Computed values

| formula | symmetry | case | functional | remark | result |
|---|---|---|---|---|---|
| BaW2TeO9 | P21 | at 600 K | DFT-r2SCAN | - | lattice thermal conductivity along the a axis 0.93 W/(m K); κph ∥ b 1.1 W/(m K); lattice thermal conductivity along the c axis 0.77 W/(m K) |
| Ge(SeO3)2 | P21/c | at 300 K | DFT-r2SCAN | - | lattice contribution to the thermal conductivity 10 W/(m K); lattice thermal conductivity κl in the absence of isotopic disorder 10 W/(m K); κL at 100 nm grain size 6.0 W/(m K); lattice thermal diffusivity αL 4.8 mm²/s; volumetric specific heat at constant volume 2.11 MJ/(m³ K); heat-capacity-weighted phonon–phonon linewidth in per cent of frequency 1.3 |
| ordered SrSe0.8S0.2 | I4/mmm | at 300 K | r2SCAN+rVV10 | - | lattice contribution to the thermal conductivity 10 W/(m K); lattice thermal conductivity κl in the absence of isotopic disorder 11 W/(m K); κL at 100 nm grain size 6.4 W/(m K); lattice thermal diffusivity αL 7.6 mm²/s; volumetric specific heat at constant volume 1.34 MJ/(m³ K); heat-capacity-weighted phonon–phonon linewidth in per cent of frequency 0.91 |
| GaMoF6 | R-3 | at 600 K | r2SCAN+U | - | lattice thermal conductivity along the a axis 4.3 W/(m K); κph ∥ b 4.3 W/(m K); lattice thermal conductivity along the c axis 6.1 W/(m K) |
| Ca3In2As4 | Pnnm | at 300 K | r2SCAN+rVV10 | - | lattice thermal conductivity along the a axis 1.4 W/(m K); κph ∥ b 1.5 W/(m K); lattice thermal conductivity along the c axis 3.0 W/(m K) |
| inverse spinel CuFe2O4 | Imma | at 600 K | r2SCAN+U | - | lattice thermal conductivity along the a axis 8.3 W/(m K); κph ∥ b 8.8 W/(m K); lattice thermal conductivity along the c axis 5.3 W/(m K) |
| BaSr2F6 | I4/mmm | at 300 K | DFT-r2SCAN | - | lattice thermal conductivity along the a axis 6.4 W/(m K); κph ∥ b 6.4 W/(m K); lattice thermal conductivity along the c axis 4.1 W/(m K) |
| orthorhombic perovskite TbRhO3 | - | at 600 K | DFT-r2SCAN | - | lattice thermal conductivity along the a axis 3.0 W/(m K); κph ∥ b 2.6 W/(m K); lattice thermal conductivity along the c axis 2.5 W/(m K) |
| CaMg2BiAs | P3m1 | at 300 K | r2SCAN+rVV10 | - | lattice thermal conductivity along the a axis 3.7 W/(m K); κph ∥ b 3.7 W/(m K); lattice thermal conductivity along the c axis 3.3 W/(m K) |
| arsenopyrite-type RuSbTe | P21/c | at 300 K | DFT-r2SCAN | - | lattice contribution to the thermal conductivity 18 W/(m K); lattice thermal conductivity κl in the absence of isotopic disorder 19 W/(m K); κL at 100 nm grain size 9.0 W/(m K); lattice thermal diffusivity αL 10 mm²/s; volumetric specific heat at constant volume 1.75 MJ/(m³ K); heat-capacity-weighted phonon–phonon linewidth in per cent of frequency 0.24 |
| BaAl2Te4 | P4/nbm | at 300 K | r2SCAN+rVV10 | - | lattice thermal conductivity along the a axis 1.5 W/(m K); κph ∥ b 1.5 W/(m K); lattice thermal conductivity along the c axis 3.2 W/(m K) |
| In2AlN3 | Cmc21 | at 600 K | DFT-r2SCAN | - | lattice contribution to the thermal conductivity 20 W/(m K); lattice thermal conductivity κl in the absence of isotopic disorder 20 W/(m K); κL at 100 nm grain size 8.4 W/(m K); lattice thermal diffusivity αL 7.1 mm²/s; volumetric specific heat at constant volume 2.78 MJ/(m³ K); heat-capacity-weighted phonon–phonon linewidth in per cent of frequency 0.90 |
| CuGaGeTe4 | I-4 | at 600 K | r2SCAN+rVV10 | - | lattice thermal conductivity along the a axis 2.4 W/(m K); κph ∥ b 2.4 W/(m K); lattice thermal conductivity along the c axis 2.2 W/(m K) |
| CrBON | Pmc21 | at 600 K | DFT-r2SCAN | - | lattice contribution to the thermal conductivity 11 W/(m K); lattice thermal conductivity κl in the absence of isotopic disorder 11 W/(m K); κL at 100 nm grain size 9.5 W/(m K); lattice thermal diffusivity αL 2.6 mm²/s; volumetric specific heat at constant volume 4.23 MJ/(m³ K); heat-capacity-weighted phonon–phonon linewidth in per cent of frequency 3.3 |
| SrAl2As2 | R-3m | at 300 K | r2SCAN+rVV10 | - | lattice contribution to the thermal conductivity 12 W/(m K); lattice thermal conductivity κl in the absence of isotopic disorder 12 W/(m K); κL at 100 nm grain size 7.9 W/(m K); lattice thermal diffusivity αL 8.0 mm²/s; volumetric specific heat at constant volume 1.55 MJ/(m³ K); heat-capacity-weighted phonon–phonon linewidth in per cent of frequency 0.76 |
| Ta2Ir2GaSb | I-42d | at 300 K | DFT-r2SCAN | - | lattice contribution to the thermal conductivity 19 W/(m K); lattice thermal conductivity κl in the absence of isotopic disorder 19 W/(m K); κL at 100 nm grain size 10 W/(m K); lattice thermal diffusivity αL 9.2 mm²/s; volumetric specific heat at constant volume 2.08 MJ/(m³ K); heat-capacity-weighted phonon–phonon linewidth in per cent of frequency 0.26 |
| ScRhF6 | R-3 | at 600 K | DFT-r2SCAN | - | lattice contribution to the thermal conductivity 4.1 W/(m K); lattice thermal conductivity κl in the absence of isotopic disorder 4.1 W/(m K); κL at 100 nm grain size 3.6 W/(m K); lattice thermal diffusivity αL 1.4 mm²/s; volumetric specific heat at constant volume 2.96 MJ/(m³ K); heat-capacity-weighted phonon–phonon linewidth in per cent of frequency 5.1 |
| SrHfTeO6 | P-31c | at 300 K | DFT-r2SCAN | - | lattice contribution to the thermal conductivity 5.7 W/(m K); lattice thermal conductivity κl in the absence of isotopic disorder 5.7 W/(m K); κL at 100 nm grain size 3.8 W/(m K); lattice thermal diffusivity αL 2.7 mm²/s; volumetric specific heat at constant volume 2.12 MJ/(m³ K); heat-capacity-weighted phonon–phonon linewidth in per cent of frequency 1.4 |
| ordered Ba2AuAs0.5P0.5 | P2/m | at 300 K | r2SCAN+rVV10 | - | lattice contribution to the thermal conductivity 1.3 W/(m K); lattice thermal conductivity κl in the absence of isotopic disorder 1.3 W/(m K); κL at 100 nm grain size 1.1 W/(m K); lattice thermal diffusivity αL 1.2 mm²/s; volumetric specific heat at constant volume 1.12 MJ/(m³ K); heat-capacity-weighted phonon–phonon linewidth in per cent of frequency 2.8 |
| Cu3Ni(OH)6Cl2 | R-3m | at 300 K | r2SCAN+U | - | lattice contribution to the thermal conductivity 7.6 W/(m K); lattice thermal conductivity κl in the absence of isotopic disorder 7.7 W/(m K); κL at 100 nm grain size 4.9 W/(m K); lattice thermal diffusivity αL 3.1 mm²/s; volumetric specific heat at constant volume 2.47 MJ/(m³ K) |
| Cu2TiSe3 | C2/m | at 300 K | DFT-r2SCAN | - | lattice contribution to the thermal conductivity 2.3 W/(m K); lattice thermal conductivity κl in the absence of isotopic disorder 2.3 W/(m K); κL at 100 nm grain size 1.4 W/(m K); lattice thermal diffusivity αL 1.1 mm²/s; volumetric specific heat at constant volume 2.00 MJ/(m³ K); heat-capacity-weighted phonon–phonon linewidth in per cent of frequency 3.6 |
| Gd11Y5O24 | C2 | at 600 K | DFT-r2SCAN | - | lattice contribution to the thermal conductivity 4.8 W/(m K); lattice thermal conductivity κl in the absence of isotopic disorder 4.8 W/(m K); κL at 100 nm grain size 3.1 W/(m K); lattice thermal diffusivity αL 1.9 mm²/s; volumetric specific heat at constant volume 2.54 MJ/(m³ K); heat-capacity-weighted phonon–phonon linewidth in per cent of frequency 3.3 |
| FeGaRuO6 | P-31c | at 300 K | r2SCAN+U | metallic, and in good metals electrons carry most of the heat; the lattice part leaves out scattering by electrons, so may be too high | lattice thermal conductivity along the a axis 5.5 W/(m K); κph ∥ b 5.5 W/(m K); lattice thermal conductivity along the c axis 4.6 W/(m K) |
| Pd2GeO6 | C2/m | at 300 K | r2SCAN+rVV10 | - | lattice contribution to the thermal conductivity 71 W/(m K); lattice thermal conductivity κl in the absence of isotopic disorder 75 W/(m K); κL at 100 nm grain size 32 W/(m K); lattice thermal diffusivity αL 27 mm²/s; volumetric specific heat at constant volume 2.59 MJ/(m³ K); heat-capacity-weighted phonon–phonon linewidth in per cent of frequency 0.60 |